Mg3ZnTe4 (space group No. 215), +4.5% biaxial strain in the (111) plane by MS1 → total energy per atom referenced to zero strain 28.25 meV/atom, mean in-plane stress σ∥ (positive = tensile) 2.986 GPa